First-principles data

We ran HSE on Y on Al's site next to a vacancy of Al in alpha-Al2O3 (space group R-3c) (remark: the host may rearrange around Y_Al–v_Al(+3); Y_Al–v_Al(+2) can rearrange into a lower defect; the host may rearrange around Y_Al–v_Al(+2); Y_Al–v_Al can rearrange into a lower defect) and found that its transition level above valence band (+3/+2) is 0.08 eV and its transition level below conduction band (+3/+2) is 8.02 eV.